{"formula": "orthorhombic Ra2MgBi2", "sg": "#72", "xc": "r²SCAN+rVV10", "unit cell volume (Z = 4) [Å³]": 834.8}